First-principles data

Crystal; Symmetry; Case; Functional; Remark; Result
calcium ferrite-type CaAl2O4; Pnma; P = 8 GPa; LC-ωPBE; -; calculated lowest direct bandgap 12.68 eV
ordered Hf0.25Zr0.75Mo2; R3m; -; r2SCAN; -; V/N 18.2 Å³ per atom
CF on PdSe2; -; -; r2SCAN+rVV10; -; "binding energy between the layers 12.1 meV/Å^2; d_int 3.01 Å; interface dipole -0.0262 eV"
BaNb2F12; P1; -; r2SCAN; signs depend on the cell's orientation; "SHG coefficient d33 0.40 pm/V; SHG coefficient d22 -0.25 pm/V; SHG coefficient d32 0.16 pm/V; SHG coefficient d16 0.10 pm/V; SHG coefficient d13 0.09 pm/V; SHG coefficient d23 -0.09 pm/V"